First-principles data

ScRu2Bi (#225); r2SCAN; states at Fermi level with spin-orbit coupling: 0.06 per eV per atom
HfMoAl6 (P4/mmm); r2SCAN; elastic constant (C11): 222 GPa; elastic constant (C12): 122 GPa; elastic constant (C13): 56.6 GPa; elastic constant (C33): 269 GPa; elastic constant (C44): 109 GPa; elastic constant (C66): 146 GPa
praseodymium oxide bromide (#129), Pr-site vacancy; r²SCAN+rVV10 with HSE06 band edges; zero phonon line (electron capture at charge -2): 3.69 eV; relaxation energy (electron capture at charge -2): 1.05 eV; mean phonon energy (electron capture at charge -2): 30 meV; lower bound on the Huang Rhys factor (electron capture at charge -2): 35.4; classical barrier to nonradiative capture (electron capture at charge -2): 1.67 eV; emission peak if radiative (electron capture at charge -2): 2.64 eV
Cu4AlGaS6 (Cm), +2.4% biaxial strain in the (001) plane, other dimensions held; r2SCAN; lowest optical phonon at the zone centre (negative if imaginary): 71.48 cm⁻¹
KAgZnS2 (#13); PBEsol (remark: doubtful: it relaxed to a cell whose proportions differ from the given one's by over 8%; without LO-TO splitting); highest zone-center phonon frequency: 328 cm-1
BaTeF6 (Fdd2), (100) surface, ending in F over F and Ba, from the bulk band edges; HSE06; surface electron affinity: 1.5 eV
KTiBr4 (#2); HSE06; sizes of the largest moments within atomic spheres (Ti): 0.87 μB
VNiB (#63); r2SCAN; reflectance (450 nm): 59 %; reflectance (550 nm): 57 %; reflectance (633 nm): 56 %; reflectance (650 nm): 57 %